Simulation summary

Within r2SCAN+U, hexagonal BaSr3Mn4O12 [P-6m2] is found to have an elastic constant (C11) of 250 GPa, an elastic constant (C12) of 83.1 GPa, an elastic constant (C13) of 63.2 GPa, an elastic constant (C33) of 309 GPa and an elastic constant (C44) of 61.7 GPa.
Within r2SCAN, rhombohedral Ba3Ir2O9 [R-3c] is found to have an elastic constant (C11) of 158 GPa, an elastic constant (C12) of 64.2 GPa, an elastic constant (C13) of 42.4 GPa, an elastic constant (C33) of 113 GPa, an elastic constant (C44) of 18.4 GPa and an elastic constant (C14) of -1.2 GPa.
Within r2SCAN, monoclinic LaY4Se5 [C2/m] is found to have an elastic constant (C44) of 31.3 GPa, an elastic constant (C55) of 47.5 GPa, an elastic constant (C66) of 75.2 GPa, an elastic constant (C15) of -13.1 GPa, an elastic constant (C25) of -26.4 GPa and an elastic constant (C35) of 38.8 GPa.
Within r2SCAN, Zn2SnGeN4 [Pmn21] is found to have an elastic constant (C11) of 311 GPa, an elastic constant (C12) of 118 GPa, an elastic constant (C13) of 88.6 GPa, an elastic constant (C22) of 283 GPa, an elastic constant (C23) of 92.9 GPa and an elastic constant (C33) of 328 GPa.
Within r2SCAN, monoclinic Ga4GeS7 [Pc] is found to have an elastic constant (C11) of 97.2 GPa, an elastic constant (C12) of 19.4 GPa, an elastic constant (C13) of 13.3 GPa, an elastic constant (C22) of 65.3 GPa, an elastic constant (C23) of 17.8 GPa and an elastic constant (C33) of 83.6 GPa.
FeCoAlGe [F-43m] was studied in r2SCAN, where its elastic constant (C11) equals 288 GPa, its elastic constant (C12) equals 113 GPa and its elastic constant (C44) equals 124 GPa.
Within r2SCAN+U, triclinic MnSnF4 [P-1] is found to have an elastic constant (C44) of 24.8 GPa, an elastic constant (C55) of 32.5 GPa, an elastic constant (C66) of 26.3 GPa, an elastic constant (C14) of -0.3 GPa, an elastic constant (C15) of 10.6 GPa and an elastic constant (C16) of -5.3 GPa.
hexagonal La6NiSb2 [P-62m] was studied in r2SCAN+rVV10, where its elastic constant (C11) equals 74.9 GPa, its elastic constant (C12) equals 34.2 GPa, its elastic constant (C13) equals 34.0 GPa, its elastic constant (C33) equals 59.5 GPa and its elastic constant (C44) equals 26.0 GPa.
Within r2SCAN, monoclinic Y3PdSn3 [C2/m] is found to have an elastic constant (C11) of 145 GPa, an elastic constant (C12) of 50.9 GPa, an elastic constant (C13) of 36.1 GPa, an elastic constant (C22) of 125 GPa, an elastic constant (C23) of 68.5 GPa and an elastic constant (C33) of 130 GPa.
CoBe12 [I4/mmm] was studied in r2SCAN, where its elastic constant (C11) equals 348 GPa, its elastic constant (C12) equals 24.4 GPa, its elastic constant (C13) equals 28.3 GPa, its elastic constant (C33) equals 335 GPa, its elastic constant (C44) equals 93.8 GPa and its elastic constant (C66) equals 113 GPa.
YNi3Ga4 [P4/mmm] was studied in r2SCAN, where its elastic constant (C11) equals 180 GPa, its elastic constant (C12) equals 73.1 GPa, its elastic constant (C13) equals 106 GPa, its elastic constant (C33) equals 161 GPa, its elastic constant (C44) equals 45.2 GPa and its elastic constant (C66) equals 32.7 GPa.
rhombohedral ZnAlSbTe [R3m] was studied in r2SCAN+rVV10, where its elastic constant (C11) equals 97.6 GPa, its elastic constant (C12) equals 34.8 GPa, its elastic constant (C13) equals 28.9 GPa, its elastic constant (C33) equals 105 GPa, its elastic constant (C44) equals 25.3 GPa and its elastic constant (C14) equals -8.6 GPa.
Within r2SCAN, tetragonal V4NiRh4 [I4/mmm] is found to have an elastic constant (C11) of 303 GPa, an elastic constant (C12) of 200 GPa, an elastic constant (C13) of 183 GPa, an elastic constant (C33) of 245 GPa, an elastic constant (C44) of 120 GPa and an elastic constant (C66) of 73.5 GPa.
Within r2SCAN, orthorhombic YRuSn2 [Cmcm] is found to have an elastic constant (C11) of 177 GPa, an elastic constant (C12) of 62.5 GPa, an elastic constant (C13) of 112 GPa, an elastic constant (C22) of 177 GPa, an elastic constant (C23) of 67.7 GPa and an elastic constant (C33) of 140 GPa.
Within r2SCAN, weberite-type Gd3NbO7 [Cmcm] is found to have an elastic constant (C44) of 78.5 GPa, an elastic constant (C55) of 111 GPa and an elastic constant (C66) of 78.4 GPa.
tetragonal Ga2SeO6 [P42/mnm] was studied in r2SCAN, where its elastic constant (C11) equals 278 GPa, its elastic constant (C12) equals 174 GPa, its elastic constant (C13) equals 148 GPa, its elastic constant (C33) equals 490 GPa, its elastic constant (C44) equals 117 GPa and its elastic constant (C66) equals 198 GPa.
Within r2SCAN+U, tetragonal CrAsO4 [I41md] is found to have an elastic constant (C11) of 477 GPa, an elastic constant (C12) of -1.0 GPa, an elastic constant (C13) of 137 GPa, an elastic constant (C33) of 558 GPa, an elastic constant (C44) of 142 GPa and an elastic constant (C66) of 36.6 GPa.
orthorhombic Y2MoTe3O12 [Pnma] was studied in r2SCAN+rVV10, where its elastic constant (C44) equals 64.4 GPa, its elastic constant (C55) equals 40.9 GPa and its elastic constant (C66) equals 35.5 GPa.
Within r2SCAN, hexagonal La3PdAg2In3 [P-62m] is found to have an elastic constant (C11) of 94.9 GPa, an elastic constant (C12) of 44.9 GPa, an elastic constant (C13) of 61.1 GPa, an elastic constant (C33) of 88.3 GPa and an elastic constant (C44) of 36.0 GPa.
Within r2SCAN, TbIrGe [Pnma] is found to have an elastic constant (C44) of 91.1 GPa, an elastic constant (C55) of 69.2 GPa and an elastic constant (C66) of 72.7 GPa.
cubic Cu2In [Fd-3m] was studied in r2SCAN, where its elastic constant (C11) equals 184 GPa, its elastic constant (C12) equals 87.7 GPa and its elastic constant (C44) equals 61.5 GPa.
Within r2SCAN+rVV10, orthorhombic Rb2CuBr3 [Pnma] is found to have an elastic constant (C11) of 34.8 GPa, an elastic constant (C12) of 8.8 GPa, an elastic constant (C13) of 13.9 GPa, an elastic constant (C22) of 31.6 GPa, an elastic constant (C23) of 18.1 GPa and an elastic constant (C33) of 33.4 GPa.
Within r2SCAN, tetragonal CuAu4 [I4/mmm] is found to have an elastic constant (C11) of 169 GPa, an elastic constant (C12) of 145 GPa, an elastic constant (C13) of 151 GPa, an elastic constant (C33) of 163 GPa, an elastic constant (C44) of 39.8 GPa and an elastic constant (C66) of 29.3 GPa.
Within r2SCAN, tetragonal SrNiRuP2 [I-4m2] is found to have an elastic constant (C11) of 175 GPa, an elastic constant (C12) of 41.3 GPa, an elastic constant (C13) of 62.9 GPa, an elastic constant (C33) of 111 GPa, an elastic constant (C44) of 30.8 GPa and an elastic constant (C66) of 46.5 GPa.
orthorhombic YSc2Au4Si4 [Immm] was studied in r2SCAN, where its elastic constant (C11) equals 200 GPa, its elastic constant (C12) equals 87.7 GPa, its elastic constant (C13) equals 81.4 GPa, its elastic constant (C22) equals 226 GPa, its elastic constant (C23) equals 91.1 GPa and its elastic constant (C33) equals 209 GPa.
orthorhombic LaYNiPd [Amm2] was studied in r2SCAN, where its elastic constant (C11) equals 99.4 GPa, its elastic constant (C12) equals 63.2 GPa, its elastic constant (C13) equals 69.2 GPa, its elastic constant (C22) equals 95.6 GPa, its elastic constant (C23) equals 57.4 GPa and its elastic constant (C33) equals 100 GPa.
Within r2SCAN, orthorhombic La3Ir2Pd2Si4 [Immm] is found to have an elastic constant (C11) of 176 GPa, an elastic constant (C12) of 110 GPa, an elastic constant (C13) of 80.9 GPa, an elastic constant (C22) of 201 GPa, an elastic constant (C23) of 100 GPa and an elastic constant (C33) of 203 GPa.
orthorhombic Cs2LiPO4 [Cmc21] was studied in r2SCAN, where its elastic constant (C11) equals 94.2 GPa, its elastic constant (C12) equals 18.7 GPa, its elastic constant (C13) equals 14.9 GPa, its elastic constant (C22) equals 46.1 GPa, its elastic constant (C23) equals 17.2 GPa and its elastic constant (C33) equals 62.6 GPa.
Within r2SCAN+U, triclinic CrO(PO4) [P-1] is found to have an elastic constant (C45) of 13.8 GPa, an elastic constant (C46) of 12.9 GPa and an elastic constant (C56) of 11.7 GPa.
Within r2SCAN+rVV10, monoclinic Ca5YTe6 [C2/m] is found to have an elastic constant (C11) of 82.1 GPa, an elastic constant (C12) of 22.7 GPa, an elastic constant (C13) of 31.7 GPa, an elastic constant (C22) of 82.7 GPa, an elastic constant (C23) of 31.9 GPa and an elastic constant (C33) of 73.1 GPa.
orthorhombic Rb2P2S6 [Immm] was studied in r2SCAN+rVV10, where its elastic constant (C44) equals 10.3 GPa, its elastic constant (C55) equals 5.6 GPa and its elastic constant (C66) equals 5.1 GPa.
Within r2SCAN, monoclinic La2Pd2Ga3 [C2/m] is found to have an elastic constant (C46) of -8.4 GPa.